1. Sr₅Al₃F₁₉ [#87]: r²SCAN nearest neighbours (Al–F) 1.77 Å, nearest neighbours (Sr–F) 2.34 Å
2. DyBiBr6 [C2]: r2SCAN+rVV10 nearest neighbours (Dy–Br) 2.79 Å, nearest neighbours (Bi–Br) 2.86 Å
3. SrCa4Ag2 [P21/m]: r²SCAN nearest neighbours (Ca–Ag) 3.07 Å, nearest neighbours (Sr–Ag) 3.32 Å
4. ordered Cs₀.₅Na₀.₅BaI₃ [#146]: r2SCAN+rVV10 nearest neighbours (Na–I) 3.28 Å, nearest neighbours (Ba–I) 3.38 Å, nearest neighbours (Cs–I) 3.70 Å
5. Rh₂PdZn₄ [#139]: r²SCAN nearest neighbours (Pd–Zn) 2.57 Å, nearest neighbours (Rh–Zn) 2.57 Å
6. AgTlAt₂ [#140]: r2SCAN+rVV10 nearest neighbours (Ag–At) 2.95 Å, nearest neighbours (Tl–At) 3.66 Å
7. ScAgAlSn [#47]: r²SCAN nearest neighbours (Ag–Al) 2.98 Å, nearest neighbours (Sc–Sn) 2.98 Å
8. Y₃Ru₂Zn₄ [#12]: r²SCAN nearest neighbours (Ru–Zn) 2.50 Å, nearest neighbours (Y–Ru) 2.93 Å, nearest neighbours (Y–Zn) 2.99 Å
9. K₆Si₂O₇ [#14]: r²SCAN nearest neighbours (Si–O) 1.62 Å, nearest neighbours (K–O) 2.63 Å
10. VCoIr [#194]: r²SCAN nearest neighbours (V–Co) 2.35 Å, nearest neighbours (Ir–Ir) 2.62 Å
11. TlAg(CO₃)₂ [#148]: r²SCAN nearest neighbours (C–O) 1.29 Å, nearest neighbours (Tl–O) 2.27 Å, nearest neighbours (Ag–O) 2.45 Å
12. Fr₂CoCrS₄ [#70]: r2SCAN+rVV10 nearest neighbours (Cr–S) 2.18 Å, nearest neighbours (Co–S) 2.23 Å, nearest neighbours (Fr–S) 3.57 Å
13. NaPbNpCl₆ [#163]: r2SCAN+rVV10 nearest neighbours (Np–Cl) 2.75 Å, nearest neighbours (Na–Cl) 2.83 Å, nearest neighbours (Pb–Cl) 2.89 Å
14. Sr2FeWO6 [P-1]: r2SCAN+U nearest neighbours (W–O) 1.89 Å, nearest neighbours (Fe–O) 2.04 Å, nearest neighbours (Sr–O) 2.53 Å
15. TeSe₂O₆ [#146]: r2SCAN+rVV10 nearest neighbours (Se–O) 1.71 Å, nearest neighbours (Te–O) 2.16 Å
16. Ni6ZnGa5 [Cmmm]: r²SCAN nearest neighbours (Ni–Ga) 2.46 Å, nearest neighbours (Ni–Zn) 2.51 Å
17. Ca₂Ni₂Zn₁₅ [#166]: r²SCAN nearest neighbours (Zn–Zn) 2.51 Å, nearest neighbours (Ni–Ni) 2.52 Å, nearest neighbours (Ca–Ni) 3.06 Å
18. ordered Mg₀.₅Zn₀.₅Sn [#123]: r²SCAN nearest neighbours (Mg–Sn) 3.11 Å, nearest neighbours (Zn–Sn) 3.11 Å
19. Sr₂Co₂Ge₂N [#12]: r²SCAN nearest neighbours (Co–N) 1.77 Å, nearest neighbours (Co–Ge) 2.36 Å, nearest neighbours (Sr–N) 2.73 Å
20. Y2Al2Ge [Cmcm]: r²SCAN nearest neighbours (Al–Al) 2.51 Å, nearest neighbours (Al–Ge) 2.51 Å, nearest neighbours (Y–Ge) 2.99 Å, nearest neighbours (Y–Al) 3.08 Å
21. C₁₄H₁₂Cl₄Sn [#15]: r2SCAN+rVV10 nearest neighbours (C–H) 1.08 Å, nearest neighbours (C–C) 1.39 Å, nearest neighbours (C–Cl) 1.74 Å, nearest neighbours (Sn–C) 2.17 Å, nearest neighbours (Sn–Cl) 2.41 Å
22. ScTa₂(P₂O₇)₃ [#14]: r²SCAN nearest neighbours (P–O) 1.49 Å, nearest neighbours (Ta–O) 1.96 Å, nearest neighbours (Sc–O) 2.07 Å
23. La₈Rh₂Ir₃ [#12]: r²SCAN nearest neighbours (La–Ir) 2.80 Å, nearest neighbours (La–Rh) 2.88 Å
24. Y₃IrAg₂ [#164]: r²SCAN nearest neighbours (Y–Ag) 3.02 Å, nearest neighbours (Y–Ir) 3.02 Å